r2SCAN+rVV10 gives monoclinic C<sub>3</sub>H<sub>14</sub>Cl<sub>5</sub>N [Cc] a gap slope with pressure of 55.1 meV/GPa, a theoretical gap slope with log volume of -0.51 eV and a hydrostatic bulk modulus of 9.2 GPa.
DFT-r2SCAN gives orthorhombic SrBr<sub>2</sub>·H<sub>2</sub>O [Pnma] a gap slope with pressure of 140 meV/GPa, a theoretical gap slope with log volume of -4.03 eV, a theoretical least direct gap slope with log volume of -4.03 eV and a hydrostatic bulk modulus of 28.8 GPa.
r2SCAN+rVV10 predicts that orthorhombic Sr<sub>3</sub>Se<sub>2</sub>S [Immm] has a gap slope with pressure of -43.6 meV/GPa, a theoretical gap slope with log volume of 2.13 eV, a theoretical least direct gap slope with log volume of 1.80 eV and a hydrostatic bulk modulus of 49.0 GPa.
r2SCAN+rVV10 predicts that Rb2TiSe2S [P-1] has a gap slope with pressure of -34.8 meV/GPa, a theoretical gap slope with log volume of 0.62 eV, a theoretical least direct gap slope with log volume of 0.57 eV and a hydrostatic bulk modulus of 17.7 GPa.
r2SCAN+U predicts that orthorhombic Ca<sub>2</sub>BiMnO<sub>6</sub> [Cmc2<sub>1</sub>] has a gap slope with pressure of -41.7 meV/GPa, a theoretical gap slope with log volume of 2.80 eV, a theoretical least direct gap slope with log volume of 1.92 eV, a log moment slope with log volume of 0.08 and a hydrostatic bulk modulus of 67.1 GPa.
r2SCAN+rVV10 predicts that monoclinic C<sub>20</sub>H<sub>22</sub>O<sub>6</sub> [C2] has a gap slope with pressure of -106 meV/GPa, a theoretical gap slope with log volume of 1.57 eV, a theoretical least direct gap slope with log volume of 1.25 eV and a hydrostatic bulk modulus of 14.9 GPa.
r2SCAN+rVV10 gives orthorhombic Ba<sub>3</sub>BPS<sub>7</sub> [Pnma] a gap slope with pressure of -23.1 meV/GPa, a theoretical gap slope with log volume of 0.85 eV, a theoretical least direct gap slope with log volume of 0.88 eV and a hydrostatic bulk modulus of 36.8 GPa.
r2SCAN+U+rVV10 predicts that vacancy-ordered double perovskite Cs<sub>2</sub>WCl<sub>6</sub> has a gap slope with pressure of -54.6 meV/GPa, a theoretical gap slope with log volume of 0.88 eV, a theoretical least direct gap slope with log volume of 0.55 eV, a log moment slope with log volume of 0.03 and a hydrostatic bulk modulus of 16.1 GPa.
r2SCAN+rVV10 predicts that tetragonal RbBa<sub>4</sub>P<sub>3</sub>O [I4/mcm] has a gap slope with pressure of -27.5 meV/GPa, a theoretical gap slope with log volume of 0.95 eV, a theoretical least direct gap slope with log volume of -0.10 eV and a hydrostatic bulk modulus of 34.6 GPa.
DFT-r2SCAN gives Zn2MnWN4 [I-42m] a gap slope with pressure of -9.6 meV/GPa, a theoretical gap slope with log volume of 1.48 eV, a theoretical least direct gap slope with log volume of 2.15 eV, a log moment slope with log volume of 0.20 and a hydrostatic bulk modulus of 154 GPa.
r2SCAN+rVV10 gives triclinic Ag<sub>2</sub>AlSbSe<sub>4</sub> [P1] a gap slope with pressure of -93.1 meV/GPa, a theoretical gap slope with log volume of 3.10 eV and a hydrostatic bulk modulus of 33.3 GPa.
r2SCAN+rVV10 predicts that Sr3Ca3SnS8 [R-3m] has a gap slope with pressure of -17.3 meV/GPa, a theoretical gap slope with log volume of 0.90 eV, a theoretical least direct gap slope with log volume of 0.90 eV and a hydrostatic bulk modulus of 52.1 GPa.